Computed values

[r2SCAN] Cd₂BeTe₃ in P3m1, +2.4% biaxial strain in the (0001) plane, other dimensions held: E_strain = 10.06 meV atom⁻¹, mean in-plane stress σ_∥ (positive = tensile) = 2.060 GPa
[PET-OMAD-S (machine-learned potential)] TiPbBa₂O₆ in Fm3̄m, +3% biaxial strain in the (001) plane, other dimensions held: E_strain = 23.37 meV atom⁻¹, mean in-plane stress σ_∥ (positive = tensile) = 8.225 GPa
[SCAN+rVV10] zinc-blende cadmium(II) telluride in F4̄3m, +3% uniaxial strain along [110]: E_strain = 2.698 meV atom⁻¹, σ (uniaxial, tension positive) = 1.014 GPa
[SOGGA] thortveitite-type indium pyrosilicate, +2% uniaxial strain along [001]: E_strain = 2.049 meV atom⁻¹, σ (uniaxial, tension positive) = 2.925 GPa
[PET-OMat-S (machine-learned potential)] Au₂Nb₃ in I4/mmm, +3% uniaxial strain along [100]: E_strain = 5.737 meV atom⁻¹, σ (uniaxial, tension positive) = 3.411 GPa
[GFN1-xTB (tight binding)] dititanium nitride in P3̄m1, +3.6% shear strain between [11-20] and [1-100]: E_strain = 4.494 meV atom⁻¹, shear component of the stress tensor = 3.277 GPa
[SevenNet-l3i5 (machine-learned potential)] indium mononitride in F4̄3m, -3% biaxial strain in the (110) plane: E_strain = 19.39 meV atom⁻¹, mean in-plane stress σ_∥ (positive = tensile) = -6.378 GPa
[EAM (force field)] Co₂Ta in Fd3̄m, -1.5% biaxial strain in the (001) plane: E_strain = 4.635 meV atom⁻¹, mean in-plane stress σ_∥ (positive = tensile) = -3.863 GPa
[rev-vdW-DF2] zirconium(IV) selenide in R3̄m, +1.5% biaxial strain in the (0001) plane, other dimensions held: E_strain = 4.382 meV atom⁻¹, mean in-plane stress σ_∥ (positive = tensile) = 1.818 GPa
[PET-MAD-S 1.6 (machine-learned potential)] InScAg₂S₄ in I4̄, +2.4% shear strain between [001] and [100]: E_strain = 0.720 meV atom⁻¹, shear component of the stress tensor = 0.360 GPa
[PBEsol] MgCd2HgSe4 in I-42m, +2.4% biaxial strain in the (001) plane, other dimensions held: E_strain = 9.999 meV atom⁻¹, mean in-plane stress σ_∥ (positive = tensile) = 2.285 GPa
[PET-OMat-S (machine-learned potential)] B3 beryllium monosulfide, -2% uniaxial strain along [001]: E_strain = 2.146 meV atom⁻¹, σ (uniaxial, tension positive) = -2.364 GPa
[PET-OMAD-S (machine-learned potential)] tungsten digermanide in I4/mmm, +1.5% uniaxial strain along [100]: E_strain = 2.995 meV atom⁻¹, σ (uniaxial, tension positive) = 4.218 GPa
[PBEsol] CuAu-type GaInAs₂, +3% uniaxial strain along [001]: E_strain = 4.370 meV atom⁻¹, σ (uniaxial, tension positive) = 1.929 GPa
[Stillinger-Weber (force field)] Cd₅SeTe₄ in R3m, -3% biaxial strain in the (0001) plane, other dimensions held: E_strain = 20.37 meV atom⁻¹, mean in-plane stress σ_∥ (positive = tensile) = -3.479 GPa
[WC] ZnBeTe₂ in P4̄m2, +1.5% uniaxial strain along [001]: E_strain = 0.917 meV atom⁻¹, σ (uniaxial, tension positive) = 0.883 GPa
[PET-OMAD-S+D3(BJ) (machine-learned potential)] GaInSc₂N₄ in P2/m, +2.4% biaxial strain in the (001) plane, other dimensions held: E_strain = 18.80 meV atom⁻¹, mean in-plane stress σ_∥ (positive = tensile) = 10.99 GPa
[PET-OMat-S (machine-learned potential)] hexagonal lanthanum sesquioxide, -2% biaxial strain in the (11-20) plane: E_strain = 5.831 meV atom⁻¹, mean in-plane stress σ_∥ (positive = tensile) = -2.870 GPa
[EAM (force field)] Ni3Cu7 in C2/m, +1% biaxial strain in the (010) plane: E_strain = 0.997 meV atom⁻¹, mean in-plane stress σ_∥ (positive = tensile) = 1.318 GPa
[SevenNet-0 (machine-learned potential)] Al₂Cu₄NiTi in Pmmm, -2% biaxial strain in the (010) plane (remark: doubtful: it relaxed to a cell whose proportions differ from the given one's by over 8%): E_strain = 5.497 meV atom⁻¹, mean in-plane stress σ_∥ (positive = tensile) = -3.483 GPa
[rVV10] C₁₂H₄F₄Cl₂Se₂ in P1̄, -1% uniaxial strain along [010]: E_strain = 0.324 meV atom⁻¹, σ (uniaxial, tension positive) = -0.817 GPa
[PET-OMAD-S (machine-learned potential)] 2H-aluminium nitride, -2.25% biaxial strain in the (11-20) plane, other dimensions held: E_strain = 16.10 meV atom⁻¹, mean in-plane stress σ_∥ (positive = tensile) = -11.33 GPa
[PET-OMAD-S (machine-learned potential)] cubic NbBaO₃, +2% biaxial strain in the (110) plane, other dimensions held: E_strain = 13.34 meV atom⁻¹, mean in-plane stress σ_∥ (positive = tensile) = 7.510 GPa
[r2SCAN] GaScN₂ in P2/m, -1.2% biaxial strain in the (100) plane: E_strain = 4.435 meV atom⁻¹, mean in-plane stress σ_∥ (positive = tensile) = -5.809 GPa
[PET-MAD-S 1.6 (machine-learned potential)] Mn₅Si₃ in P6₃/mcm, -0.5% biaxial strain in the (0001) plane: E_strain = 0.912 meV atom⁻¹, mean in-plane stress σ_∥ (positive = tensile) = -2.710 GPa
[PET-OMat-S (machine-learned potential)] Pb₂La₄O in I4/mmm, -3.6% uniaxial strain along [100]: E_strain = 8.773 meV atom⁻¹, σ (uniaxial, tension positive) = -2.697 GPa
[MACE-MPA-0 (machine-learned potential)] YNa₂KCl₆ in R3, +3% biaxial strain in the (0001) plane, other dimensions held: E_strain = 6.092 meV atom⁻¹, mean in-plane stress σ_∥ (positive = tensile) = 1.012 GPa
[PBEsol] NaAgHgGeSSe3 in P1, -2% biaxial strain in the (010) plane: E_strain = 1.445 meV atom⁻¹, mean in-plane stress σ_∥ (positive = tensile) = -0.426 GPa
[r²SCAN+D3(BJ)] GaTlSSe in P6₃mc, +1.2% biaxial strain in the (0001) plane: E_strain = 2.100 meV atom⁻¹, mean in-plane stress σ_∥ (positive = tensile) = 1.056 GPa
[MACE-MPA-0+D3(BJ) (machine-learned potential)] 2H-copper aluminum dioxide, -2.4% biaxial strain in the (11-20) plane: E_strain = 17.81 meV atom⁻¹, mean in-plane stress σ_∥ (positive = tensile) = -12.34 GPa
[MACE-MPA-0 (machine-learned potential)] Mg2NiGaO6 in R3, +1% biaxial strain in the (0001) plane, other dimensions held: E_strain = 2.084 meV atom⁻¹, mean in-plane stress σ_∥ (positive = tensile) = 3.286 GPa
[r2SCAN] In₂Ag₃Cu₃ in R3̄m, +3% biaxial strain in the (10-10) plane, other dimensions held (remark: doubtful): E_strain = 18.43 meV atom⁻¹